First-principles data

- orthorhombic SrCl2O6 (Fdd2, no. 43), p-type conduction: r2SCAN+SOC (remark: The holes are so heavy that they may hop rather than move in bands, which the calculation assumes) thermoelectric power (TEP) at 600 K with doping of 1e+18 per cubic centimetre 833 μV K⁻¹, thermoelectric power (TEP) at 600 K with doping of 1e+19 per cubic centimetre 635 μV K⁻¹, thermoelectric power (TEP) at 600 K with doping of 1e+20 per cubic centimetre 436 μV K⁻¹, thermoelectric power (TEP) at 600 K with doping of 1e+21 per cubic centimetre 237 μV K⁻¹
- monoclinic Ti3PbO7 (P2_1/m, no. 11), negative charge carriers (e⁻): HSE06+SOC thermoelectric power (TEP) at 600 K with doping of 1e+18 per cubic centimetre -767 μV K⁻¹, thermoelectric power (TEP) at 600 K with doping of 1e+19 per cubic centimetre -569 μV K⁻¹, thermoelectric power (TEP) at 600 K with doping of 1e+20 per cubic centimetre -370 μV K⁻¹, thermoelectric power (TEP) at 600 K with doping of 1e+21 per cubic centimetre -174 μV K⁻¹
- InSbSe (Pm), holes: r2SCAN+SOC (remark: The undoped crystal's own electrons and holes change the coefficient by 10 μV/K or more up to 10¹⁸ per cm³ at 900 K, and the second set's often at heavier doping and lower temperature too. Those values hang on the gap, and on giving electrons and holes the same relaxation time. r2SCAN usually makes a gap too narrow. HSE06 gives these bands a gap of 1.30 eV) thermoelectric power (TEP) at 600 K with doping of 1e+18 per cubic centimetre 568 μV K⁻¹, thermoelectric power (TEP) at 600 K with doping of 1e+19 per cubic centimetre 370 μV K⁻¹, thermoelectric power (TEP) at 600 K with doping of 1e+20 per cubic centimetre 182 μV K⁻¹, thermoelectric power (TEP) at 600 K with doping of 1e+21 per cubic centimetre 49 μV K⁻¹
- tetragonal HfCu4Te4 (I-42m, no. 121), p-type conduction: r2SCAN+SOC (remark: The undoped crystal's own electrons and holes change the coefficient by 10 μV/K or more up to 10¹⁸ per cm³ at 900 K, and the second set's often at heavier doping and lower temperature too. Those values hang on the gap, and on giving electrons and holes the same relaxation time. r2SCAN usually makes a gap too narrow. HSE06 gives these bands a gap of 1.88 eV) thermoelectric power (TEP) at 600 K with doping of 1e+18 per cubic centimetre 651 μV K⁻¹, thermoelectric power (TEP) at 600 K with doping of 1e+19 per cubic centimetre 454 μV K⁻¹, thermoelectric power (TEP) at 600 K with doping of 1e+20 per cubic centimetre 269 μV K⁻¹, thermoelectric power (TEP) at 600 K with doping of 1e+21 per cubic centimetre 127 μV K⁻¹
- orthorhombic PrBO3, negative charge carriers (e⁻): HSE06 thermoelectric power (TEP) at 600 K with doping of 1e+18 per cubic centimetre -733 μV K⁻¹, thermoelectric power (TEP) at 600 K with doping of 1e+19 per cubic centimetre -534 μV K⁻¹, thermoelectric power (TEP) at 600 K with doping of 1e+20 per cubic centimetre -337 μV K⁻¹, thermoelectric power (TEP) at 600 K with doping of 1e+21 per cubic centimetre -149 μV K⁻¹
- pyrite-type Bi2Pt, p-type conduction: r2SCAN+SOC (remark: The undoped crystal's own electrons and holes change the coefficient by 10 μV/K or more up to 10²¹ per cm³ at 300 K, up to 10²¹ at 600 K and up to 10²¹ at 900 K, and the second set's often at heavier doping and lower temperature too. Those values hang on the overlap, and on giving electrons and holes the same relaxation time. HSE06 gives these bands no gap) thermoelectric power (TEP) at 600 K with doping of 1e+18 per cubic centimetre 12 μV K⁻¹, thermoelectric power (TEP) at 600 K with doping of 1e+19 per cubic centimetre 12 μV K⁻¹, thermoelectric power (TEP) at 600 K with doping of 1e+20 per cubic centimetre 15 μV K⁻¹, thermoelectric power (TEP) at 600 K with doping of 1e+21 per cubic centimetre 30 μV K⁻¹
- NH4Al(CO3)(OH)2 (Pnma), electrons: r2SCAN+SOC thermoelectric power (TEP) at 600 K with doping of 1e+18 per cubic centimetre -533 μV K⁻¹, thermoelectric power (TEP) at 600 K with doping of 1e+19 per cubic centimetre -337 μV K⁻¹, thermoelectric power (TEP) at 600 K with doping of 1e+20 per cubic centimetre -161 μV K⁻¹, thermoelectric power (TEP) at 600 K with doping of 1e+21 per cubic centimetre -63 μV K⁻¹
- orthorhombic Ir2S3 (Pbcn, no. 60), p-type conduction: HSE06+SOC thermoelectric power (TEP) at 600 K with doping of 1e+18 per cubic centimetre 581 μV K⁻¹, thermoelectric power (TEP) at 600 K with doping of 1e+19 per cubic centimetre 385 μV K⁻¹, thermoelectric power (TEP) at 600 K with doping of 1e+20 per cubic centimetre 206 μV K⁻¹, thermoelectric power (TEP) at 600 K with doping of 1e+21 per cubic centimetre 99 μV K⁻¹
- NASICON-type MgTi4P6O24, p-type conduction: r2SCAN+SOC thermoelectric power (TEP) at 600 K with doping of 1e+18 per cubic centimetre 685 μV K⁻¹, thermoelectric power (TEP) at 600 K with doping of 1e+19 per cubic centimetre 487 μV K⁻¹, thermoelectric power (TEP) at 600 K with doping of 1e+20 per cubic centimetre 289 μV K⁻¹, thermoelectric power (TEP) at 600 K with doping of 1e+21 per cubic centimetre 96 μV K⁻¹
- orthorhombic WBi2O6 (Pca2_1, no. 29), negative charge carriers (e⁻): HSE06+SOC thermoelectric power (TEP) at 600 K with doping of 1e+18 per cubic centimetre -619 μV K⁻¹, thermoelectric power (TEP) at 600 K with doping of 1e+19 per cubic centimetre -421 μV K⁻¹, thermoelectric power (TEP) at 600 K with doping of 1e+20 per cubic centimetre -228 μV K⁻¹, thermoelectric power (TEP) at 600 K with doping of 1e+21 per cubic centimetre -67 μV K⁻¹
- InAs, p-type conduction: HSE06+SOC thermoelectric power (TEP) at 600 K with doping of 1e+18 per cubic centimetre 299 μV K⁻¹, thermoelectric power (TEP) at 600 K with doping of 1e+19 per cubic centimetre 345 μV K⁻¹, thermoelectric power (TEP) at 600 K with doping of 1e+20 per cubic centimetre 174 μV K⁻¹, thermoelectric power (TEP) at 600 K with doping of 1e+21 per cubic centimetre 73 μV K⁻¹
- ZnInGaO4 (Cmcm), electrons: HSE06+SOC thermoelectric power (TEP) at 600 K with doping of 1e+18 per cubic centimetre -402 μV K⁻¹, thermoelectric power (TEP) at 600 K with doping of 1e+19 per cubic centimetre -212 μV K⁻¹, thermoelectric power (TEP) at 600 K with doping of 1e+20 per cubic centimetre -69 μV K⁻¹
- trigonal SbTe (P-3m1, no. 164), negative charge carriers (e⁻): r2SCAN+SOC (remark: The undoped crystal's own electrons and holes change the coefficient by 10 μV/K or more up to 10¹⁹ per cm³ at 300 K, up to 10²⁰ at 600 K and up to 10²⁰ at 900 K, and the second set's often at heavier doping and lower temperature too. Those values, of which some even have their sign reversed, hang on the overlap, and on giving electrons and holes the same relaxation time. r2SCAN can close a real gap. HSE06 gives these bands no gap) thermoelectric power (TEP) at 600 K with doping of 1e+18 per cubic centimetre 63 μV K⁻¹, thermoelectric power (TEP) at 600 K with doping of 1e+21 per cubic centimetre -71 μV K⁻¹
- monoclinic W2SnO8 (P2/c, no. 13), negative charge carriers (e⁻): r2SCAN+SOC thermoelectric power (TEP) at 600 K with doping of 1e+18 per cubic centimetre -591 μV K⁻¹, thermoelectric power (TEP) at 600 K with doping of 1e+19 per cubic centimetre -394 μV K⁻¹, thermoelectric power (TEP) at 600 K with doping of 1e+20 per cubic centimetre -210 μV K⁻¹, thermoelectric power (TEP) at 600 K with doping of 1e+21 per cubic centimetre -75 μV K⁻¹
- α-PbO2-type SnO2 (Pbcn), electrons: HSE06+SOC thermoelectric power (TEP) at 600 K with doping of 1e+18 per cubic centimetre -390 μV K⁻¹, thermoelectric power (TEP) at 600 K with doping of 1e+19 per cubic centimetre -200 μV K⁻¹, thermoelectric power (TEP) at 600 K with doping of 1e+20 per cubic centimetre -63 μV K⁻¹
- rhombohedral ordered Mg0.5Hg0.5O (R-3m, no. 166), negative charge carriers (e⁻): r2SCAN+SOC thermoelectric power (TEP) at 600 K with doping of 1e+18 per cubic centimetre -655 μV K⁻¹, thermoelectric power (TEP) at 600 K with doping of 1e+19 per cubic centimetre -457 μV K⁻¹, thermoelectric power (TEP) at 600 K with doping of 1e+20 per cubic centimetre -261 μV K⁻¹, thermoelectric power (TEP) at 600 K with doping of 1e+21 per cubic centimetre -94 μV K⁻¹